Task: estimate the r2SCAN+rVV10 result for Cl2 Cs2 I2 Sn1 [Fmm2].
Answer: net moment per formula unit 0.00 μB

Q: What does r2SCAN+rVV10 give for Be1 Hf1 Tl1 [Cmcm]?
A: The net moment per formula unit is 0.00 μB.

Q: What does r2SCAN give for La3 Sb1 Si3 [Cmcm] (remark: the magnetic order is undecided)?
A: The net moment per formula unit is 0.34 μB.

Q: What does r2SCAN give for B8 Hf5 Mg2 [P-3m1]?
A: The net moment per formula unit is 0.00 μB.